Computed values

| formula | symmetry | case | theory | conduction band minimum below the vacuum level [eV] |
|---|---|---|---|---|
| Al<sub>5</sub>As<sub>3</sub>Sb<sub>2</sub> | #44 | (100) face, film thickness 8.3 Å | PBEsol+D3 | 4.19 |